Simulation summary

When Rb₃Sc₂CrS₆ (C2/m) is calculated with r²SCAN, the energy above hull is 20 meV/atom, the cohesive energy is 4.34 eV/atom and the density is 3.49 g/cm³. We ran r2SCAN+rVV10 on Cs₂NaRuCl₆ (P3̄m1) and found that its energy above hull is 5 meV/atom, its cohesive energy is 3.48 eV/atom and its density is 3.59 g/cm³. We ran r²SCAN on BaCu2SnS4 (P3121) and found that its energy above hull is 0.0 meV/atom, its cohesive energy is 4.08 eV/atom, its density is 4.58 g/cm³ and its formation energy with spin-orbit coupling is -0.966 eV/atom. When BaCu2SnS4 (trigonal, P31) is measured, the density is 4.532 g/cm³ (directly measured density). When titanium trichloride (C2/m) is calculated with r2SCAN+U+rVV10, the energy above hull is 0.0 meV/atom and the density is 2.64 g/cm³. In the lab, TiCl3 (hexagonal) shows a density of 2.64 g/cm³ (298 K). We ran r²SCAN on K3EuGe3O8(OH)2 (Pnma) and found that its energy above hull is 0.0 meV/atom, its cohesive energy is 4.60 eV/atom and its density is 3.77 g/cm³. We ran r2SCAN+U+rVV10 on K₃VCl₆ (P2₁/c) and found that its energy above hull is 23 meV/atom and its density is 2.31 g/cm³. When NaBiMgS₃ (P2₁/m) is calculated with r²SCAN, the energy above hull is 34 meV/atom, the cohesive energy is 3.43 eV/atom, the density is 4.53 g/cm³ and the formation energy with spin-orbit coupling is -1.051 eV/atom. When V₃O₆(AsO₄) (P4̄m2) is calculated with r2SCAN+rVV10, the energy above hull is 22 meV/atom, the cohesive energy is 5.50 eV/atom and the density is 3.73 g/cm³. When C₁₄H₈Cl₂F₄Hg₂O₂ (Cc) is calculated with r2SCAN+rVV10, the energy above hull is 326 meV/atom, the cohesive energy is 4.78 eV/atom, the density is 3.19 g/cm³ and the formation energy with spin-orbit coupling is -0.406 eV/atom. When CsLiBeCl₄ (P2₁/m) is calculated with r2SCAN+rVV10, the energy above hull is 18 meV/atom, the cohesive energy is 3.70 eV/atom and the density is 2.85 g/cm³. When RbIrCdH₆ (P312) is calculated with r²SCAN, the energy above hull is 0.0 meV/atom, the cohesive energy is 2.82 eV/atom, the density is 5.17 g/cm³ and the formation energy with spin-orbit coupling is -0.267 eV/atom. We ran r²SCAN on MgGaF5 (P212121) and found that its energy above hull is 37 meV/atom, its cohesive energy is 4.54 eV/atom and its density is 4.01 g/cm³. When Cs₂Te₂ (P6̄2m) is calculated with r2SCAN+rVV10, the energy above hull is 47 meV/atom, the cohesive energy is 2.70 eV/atom, the density is 4.13 g/cm³ and the formation energy with spin-orbit coupling is -1.053 eV/atom. When Ac₂Sn₂O₇ (Fd3̄m) is calculated with r²SCAN, the energy above hull is 0.0 meV/atom, the cohesive energy is 5.80 eV/atom, the density is 8.18 g/cm³ and the formation energy with spin-orbit coupling is -2.755 eV/atom. When MgZn2WO6 (R3) is calculated with r²SCAN, the energy above hull is 65 meV/atom, the cohesive energy is 5.15 eV/atom, the density is 6.78 g/cm³ and the formation energy with spin-orbit coupling is -2.176 eV/atom. We ran r²SCAN on CaB₅O₇F₃ (Cmc2₁) and found that its energy above hull is 0.0 meV/atom, its cohesive energy is 6.42 eV/atom and its density is 2.65 g/cm³.